DFT results

- glassy Si0.76B0.24O0.94N0.627: r²SCAN+rVV10 (remark: a learned potential made the glass) longitudinal wave velocity 7.37 km s⁻¹, transverse elastic wave velocity 4.19 km s⁻¹
- B4 ZnO: vdW-DF-cx longitudinal wave velocity v_l 5.82 km s⁻¹, speed of sound (shear) 2.61 km s⁻¹, Debye temperature (Θ_D) 384 K [experiment: longitudinal speed of sound = 6400 m/s (hexagonal, point group 6mm, single crystal, extensional mode), transverse speed of sound = 2.86 km/s (298 K), Debye temperature = 416 K]